Calculated properties

r2SCAN run on V₆₄GeSi₃₁C₃₂ (P6̄m2, no. 187) finished: unit-cell volume (128 atoms) = 1432 Å³
SevenNet-l3i5 (machine-learned potential) run on AgAuCdGeTe4 (I-4) finished: unit-cell volume (16 atoms) = 529.7 Å³
PET-MAD-S 1.6 (machine-learned potential) run on palladium tin antimonide (PdSnSb₂) (R3m, no. 160) finished: unit-cell volume (hexagonal axes, 12 atoms) = 365.4 Å³
MACE-MPA-0 (machine-learned potential) run on scandium indium nitride (Sc₃InN₄) (C2/c, no. 15) finished: unit-cell volume = 376.2 Å³, number of formula units Z = 4
r2SCANh run on Ag₈Hf₄SbO₃₂P₇ (P1, no. 1) finished: unit-cell volume (52 atoms) = 754.0 Å³
PBE run on Cd₂SeTe (P3m1, no. 156) finished: unit-cell volume = 132.3 Å³, number of formula units Z = 1
r2SCAN run on ordered Ga₀.₂₅Al₀.₇₅As (P4̄3m, no. 215) finished: unit-cell volume = 182.8 Å³, number of atoms in the cell = 8, volume per atom = 22.85 Å³
PBEsol run on intermetallic Ti₂MoAl (Fm3̄m, no. 225) finished: unit-cell volume (16 atoms) = 248.4 Å³
r2SCAN run on strontium germanide (Sr₃Ge₅) (P6̄2m, no. 189) finished: unit-cell volume (8 atoms) = 214.9 Å³
PET-MAD-S 1.6 (machine-learned potential) run on Be₃Cd₄S₆Se (R3m, no. 160) finished: unit-cell volume (hexagonal axes) = 875.3 Å³, number of atoms in the cell = 42, volume per atom = 20.84 Å³
PBE run on Nb₂AsPO₁₀ (P4̄m2, no. 115) finished: unit-cell volume = 183.1 Å³, number of atoms in the cell = 14
HISS run on ordered HgS₀.₇₅Te₀.₂₅ (Pmn2₁, no. 31) finished: unit-cell volume = 439.6 Å³, number of atoms in the cell = 16, volume per atom = 27.47 Å³
r2SCAN run on BaSr₂BN₃ (P4/mmm, no. 123) finished: unit-cell volume (Z = 1) = 133.8 Å³, volume per atom = 19.11 Å³
HSE06 run on magnesium vanadium oxide (Mg₂VO₃) (P3̄m1, no. 164) finished: unit-cell volume = 56.82 Å³, number of atoms in the cell = 6
HSEsol run on TiGa₂Ba₄TeO₁₂ (R3̄m, no. 166) finished: unit-cell volume (hexagonal axes) = 750.0 Å³, number of formula units Z = 3
HSE06 run on LiAgSO4 (I-4) finished: unit-cell volume (14 atoms) = 197.9 Å³, volume per atom = 14.14 Å³
PBEsol run on InNaRb₂I₂Cl₂ (P2/m, no. 10) finished: unit-cell volume (8 atoms) = 298.1 Å³
LDA run on Si2GeC (P-4m2) finished: unit-cell volume (4 atoms) = 58.13 Å³, volume per atom = 14.53 Å³
r2SCAN run on B19 CdAu (Pmma, no. 51) finished: unit-cell volume (4 atoms) = 75.24 Å³, volume per atom = 18.81 Å³
r2SCAN run on Zr2Ag (I4/mmm) finished: unit-cell volume = 127.8 Å³, number of atoms in the cell = 6
B1WC run on ordered SnTe₀.₅S₁.₅ (R3̄m, no. 166) finished: unit-cell volume (hexagonal axes, 36 atoms) = 909.7 Å³
r2SCAN run on tantalum indium carbide (Ta₄InC₃) (P6₃/mmc, no. 194) finished: unit-cell volume (16 atoms) = 213.1 Å³
r2SCAN+rVV10 run on ordered SnWS₁.₅Se₂.₅ (P3m1, no. 156) finished: unit-cell volume (12 atoms) = 268.8 Å³
PET-OMat-S (machine-learned potential) run on tungsten copper selenide (WCuSe₂) (P6₃mc, no. 186) finished: unit-cell volume = 145.8 Å³, number of atoms in the cell = 8
PBEsol run on magnesium rhodium germanide (MgRhGe₃) (I4mm, no. 107) finished: unit-cell volume = 180.7 Å³, number of formula units Z = 2, volume per atom = 18.07 Å³
r2SCAN run on vanadium chromium silicide (V₃CrSi₈) (C222, no. 21) finished: unit-cell volume = 295.7 Å³, number of formula units Z = 2, volume per atom = 12.32 Å³
PBE+U run on europium zinc gallium germanide (EuZn₂GaGe) (P4/nmm, no. 129) finished: unit-cell volume = 202.8 Å³, number of formula units Z = 2
HSE06 run on Sr2Ni2SnSi3 (Cm) finished: unit-cell volume = 628.1 Å³, number of formula units Z = 4, volume per atom = 19.63 Å³
PET-MAD-S 1.6 (machine-learned potential) run on GaBP₂ (P3m1, no. 156) finished: unit-cell volume (4 atoms) = 62.92 Å³
PBEsol run on intermetallic Ti₂FeCoAl₈ (I4/mmm, no. 139) finished: unit-cell volume = 339.6 Å³, number of formula units Z = 2
r2SCAN+SOC run on WMoSi₂C₄ (P3m1, no. 156) finished: unit-cell volume = 91.83 Å³, number of formula units Z = 1, volume per atom = 11.48 Å³
PBE0 run on CaPbF4 (I41/amd) finished: unit-cell volume = 373.0 Å³, number of atoms in the cell = 24, volume per atom = 15.54 Å³